DFT results

- LiCrSSe (R3m): mBJ (remark: another spin order may be lower) net moment 3.00 μB per formula unit
- Hf2VTiO8 (C222): DFT-HSE06 (remark: another spin order may be lower) magnetic moment per formula unit 1.00 μB